Calculated properties

Task: estimate the PET-OMat-S (machine-learned potential) result for Cs4BeBi2 (R-3m).
Answer: volume of the conventional unit cell (hexagonal axes, Z = 3) 1144 Å³

Task: estimate the DFT-r2SCAN result for Ta2Co (I4/mcm).
Answer: unit cell volume (Z = 4) 183.6 Å³